According to HSE06, Ti on Mg's site next to a vacancy of O in MgO (Fm-3m) (remark: shallow levels aren't counted) has a minimum stable defect charge q of -1 e.

At the HSE06 level, Ta(Hf) in HZO (HfZrO4) (Pc, monoclinic) (an ordered alloy) (remark: some electrons of Ta_Hf(-4) may be the host's own; shallow levels aren't counted) shows a minimum stable defect charge q of -4 e.